First-principles data

Q: What does r²SCAN give for Ca3 Ga2 Zn4 in C2/m, monoclinic?
A: The resistivity times mean free path along worst axis is 24.8 ×10⁻¹⁶ Ω m².

Task: estimate the r²SCAN result for AgAsS2 in R-3.
Answer: rms displacement along one axis (S, 0 K) 5.7 pm, rms displacement along one axis (S, 300 K) 13.3 pm, rms displacement along one axis (As, 0 K) 4.7 pm, rms displacement along one axis (As, 300 K) 12.8 pm, rms displacement along one axis (Ag, 0 K) 5.5 pm and rms displacement along one axis (Ag, 300 K) 17.4 pm

Task: estimate the HSE result for Nb1 O4 Ru1 in I41md, tetragonal.
Answer: sizes of the largest moments within atomic spheres (Ru) 0.62 μB

Q: What does r²SCAN give for Au2 Mg2 Zn1 in Immm, orthorhombic?
A: The energy of formation is -0.4 eV per atom.

Task: estimate the HSE06+SOC result for ordered Mg0.5Hg0.5SiAs2 in I-4, tetragonal.
Answer: undoped conductivity over relaxation time (900 K) 0.00061 ×10¹⁸ per Ω m s

Task: estimate the r²SCAN result for Mg8 Pd4 Sr1 in I4/mmm, tetragonal.
Answer: shear modulus 24.8 GPa, Young's modulus 66.2 GPa, Poisson ratio 0.33, density 4.60 g/cm³, hydrostatic bulk modulus 66.4 GPa and universal anisotropy index 2.0

Q: What does r²SCAN+rVV10 give for Cd1 Cl2 H2 S1 in Cmc21, orthorhombic?
A: The field gradient Vzz (S) is -13.8 ×10²¹ V/m², the field gradient's asymmetry (S) is 0.89, the quadrupole coupling size (S) is 23.1 MHz, the highest NQR line (S) is 13.0 MHz, the field gradient Vzz (Cl) is -8.12 ×10²¹ V/m² and the field gradient's asymmetry (Cl) is 0.30.

Task: estimate the r²SCAN with HSE06 band edges result for La_Sr in O8 P2 Sr1 Zr1 in P-1, triclinic (remark: further charges may be stable).
Answer: emission width at 300 K (hole capture at charge 0) 0.73 eV

Q: What does r²SCAN give for Co1 Ir1 Ti1 Zr1 in F-43m, cubic?
A: The elastic constant (C11) is 266 GPa, the elastic constant (C12) is 139 GPa and the elastic constant (C44) is 69.0 GPa.

Task: estimate the HSE result for BN (boron nitride) in F-43m, cubic.
Answer: computed band gap 5.8 eV
In the lab, it shows a band gap of 6.5 eV (cubic).

Task: estimate the r²SCAN+rVV10 result for Cs3NaPt2(CN)8·3H2O in C2/c.
Answer: mean Bader charge (Cs) 0.90 e, mean Bader charge (Na) 0.90 e, mean Bader charge (Pt) 0.64 e, mean Bader charge (C) 0.86 e, mean Bader charge (O) -1.24 e and mean Bader charge (N) -1.46 e

Task: estimate the HSE result for Al2 As4 B1 Ga1 in P3m1, trigonal.
Answer: energy of formation -0.3 eV per atom

Task: estimate the r²SCAN result for Fe3 Ta4 in P6/mmm, hexagonal.
Answer: shear modulus 106 GPa, Young's modulus 270 GPa, Poisson ratio 0.27, density 14.1 g/cm³, hydrostatic bulk modulus 199 GPa and universal anisotropy index 0.37

Q: What does r²SCAN give for Mg1 N2 Zr1 in R-3m, rhombohedral (T = 300 K)?
A: The frequency below which heat is carried (50%) is 115 cm-1 and the frequency below which heat is carried (90%) is 292 cm-1.

Q: What does r²SCAN give for the Nowotny–Juza LiCdAs (100) surface (outermost layer a half layer of LiCd, subsurface As)?
A: The outer atoms move out from slab middle (Li) is -0.22 Å and the outer atoms move out from slab middle (Cd) is -1.28 Å.

Task: estimate the r²SCAN+rVV10 with HSE06 band edges result for Cl_Se in Rb2 Se2 in P-62m, hexagonal (Wyckoff position 4h (1/3, 2/3, 0.2)).
Answer: zero phonon line (electron capture at charge 0) 0.83 eV, relaxation energy (electron capture at charge 0) 0.56 eV, mean phonon energy (electron capture at charge 0) 17 meV, lower bound on the Huang Rhys factor (electron capture at charge 0) 33.9 and classical barrier to nonradiative capture (electron capture at charge 0) 0.03 eV

Task: estimate the r²SCAN-L result for Hf1 Si1 Ta1 in P4/nmm, tetragonal.
Answer: volume 18 Å³ per atom

Q: What does r²SCAN with hybrid band edges give for amorphous Y2Zr2O7 on 4H-SiC (remark: a learned potential made the glass)?
A: The hole barrier is 2.439 eV.

Task: estimate the r²SCAN+rVV10 result for C18H30O2 in P-1, triclinic.
Answer: gap slope with pressure -71.6 meV/GPa, computed gap slope with log volume 0.83 eV, computed least direct gap slope with log volume 0.88 eV and hydrostatic bulk modulus 11.6 GPa

Q: What does r²SCAN give for a neutral Hg vacancy in SrHgO2 in R-3m (28-atom cell)?
A: The computed widest gap near the Fermi level is 1.476 eV and the computed gap between filled and empty levels is 1.050 eV.

Task: estimate the GGA-PBEsol result for Au_Ir (next to 1 Cr and 11 Ir) in Cr1 Ir8 in I4/mmm, tetragonal (1 out of 24).
Answer: density of states within about 0.4 eV of the Fermi level 0.844 states/eV per atom

Q: What does r²SCAN+rVV10 give for amorphous Hf79Si21 oxynitride with 7% N (remark: a learned potential made the glass)?
A: The harmonic heat capacity (500 K) is 0.358 J/(g K) and the harmonic heat capacity (600 K) is 0.373 J/(g K).

Q: What does r²SCAN+rVV10 give for monoclinic HfZrO4(001) [ferroelectric hafnia (100)] covered by cubic Rb2TeCl6(100)?
A: The work of separation is 0.375 J/m², the shortest distance across is 2.78 Å and the interface dipole is -2.20 eV.

Q: What does r²SCAN+rVV10 give for ordered Mg0.5Zn0.5Te0.5Se0.5 in R3m, rhombohedral?
A: The vibrational free energy (50 K) is 29 meV/atom, the vibrational free energy (100 K) is 23 meV/atom, the vibrational free energy (200 K) is 1 meV/atom, the vibrational free energy (298 K) is -31 meV/atom, the vibrational free energy (600 K) is -175 meV/atom and the vibrational free energy (1000 K) is -426 meV/atom.

Q: What does GGA-PBEsol give for NiRhF6 in R-3?
A: The lowest optical phonon at the zone centre (negative if imaginary) is 140.7 cm⁻¹.

Q: What does r²SCAN give for Ba1 O8 P2 Th1 in C2, monoclinic?
A: The electrons per atom (filled shells, P 3p) is 1.0, the band centre from the valence band top (filled shells, P 3p) is -4.64 eV, the electrons per atom (filled shells, O 2p) is 5.0 and the band centre from the valence band top (filled shells, O 2p) is -2.34 eV.

Task: estimate the r²SCAN result for Pd5 V4 in I4/mmm, tetragonal.
Answer: mean Bader basin volume (V) 11.6 Å³ and mean Bader basin volume (Pd) 16.7 Å³

Task: estimate the r²SCAN+rVV10 result for monoclinic Pt5Se4(001) covered by tetragonal NbP(001).
Answer: shortest distance across 2.51 Å

Q: What does r²SCAN+U give for Fe1 Mn1 O6 Ti2 in P1, triclinic?
A: The electron density of states mass is 8.8 m_e, the effective density of conduction states at 300 K is 6.5e+20 per cm³, the distance to the next conduction band of its spin is 0.01 eV, the hole mass is 40 m_e, the hole density of states mass is 24 m_e and the effective density of valence states at 300 K is 2.9e+21 per cm³.

Task: estimate the r²SCAN+rVV10 result for Dy1 Sn1 Zn1 in P63/mmc, hexagonal.
Answer: energy of formation -0.7 eV per atom

Q: What does Stillinger-Weber (force field) give for HgZnSSe in R3m (-1% biaxial strain in the (0001) plane)?
A: The energy relative to the unstrained cell is 1.729 meV/atom and the mean in-plane stress, positive in tension is -1.152 GPa.

Task: estimate the PET-OMat-S (machine-learned potential) result for ordered MoAs0.4P0.6 in P-6m2, hexagonal.
Answer: bulk modulus 197 GPa